r2SCAN+rVV10 gives RbBeAs (space group P63/mmc) a volume of the unit cell of 144.5 Å³ and a number of formula units Z of 2.
HSE06 hybrid DFT predicts that CuGaGe2P4 (space group I-42m) has a volume of the unit cell (Z = 2) of 311.4 Å³ and a volume per atom of 19.46 Å³.
DFT (PBEsol) gives MgAu2O4 (space group I41/a) a volume of the unit cell of 328.2 Å³ and a number of atoms in the cell of 28.
r2SCAN meta-GGA predicts that TlTaS<sub>3</sub> (space group Cmc2<sub>1</sub>, orthorhombic) has a volume of the unit cell (Z = 4) of 506.6 Å³.
r2SCAN meta-GGA gives LuZr<sub>2</sub>As<sub>3</sub> (space group P6<sub>3</sub>/mmc, hexagonal) a volume of the unit cell of 254.5 Å³ and a number of atoms in the cell of 12.
PBE+D3 predicts that In2Ga2AsP3 (space group Pm) has a volume of the unit cell of 191.5 Å³ and a number of formula units Z of 1.
PET-OMAD-S (machine-learned potential) predicts that Cs<sub>2</sub>PbBrI<sub>5</sub> (space group I4mm, tetragonal) has a volume of the unit cell (Z = 2) of 763.9 Å³ and a volume per atom of 42.44 Å³.
rigid-ion Morse (force field) gives ZnSiO<sub>3</sub> ilmenite a volume of the unit cell (hexagonal axes) of 272.1 Å³ and a number of atoms in the cell of 30.